Simulation summary

Compound  Space group  Theory  Phonon cut-off frequency ν_max [1/cm]  Frequency of the uppermost LO branch as q → 0 [1/cm]  Average phonon frequency ⟨ω⟩ [1/cm]  Debye temperature from the first moment of the phonon density of states [K]  Maximum phonon gap width Δω_max [1/cm]  Vibrational energy at 0 K [meV atom⁻¹]
Ba4As2Se  #227  r²SCAN+rVV10  172  172  93  179  0  17.4
Sr2P2TeO9  #2  r2SCAN meta-GGA  1189  1179  432  830  168  80.4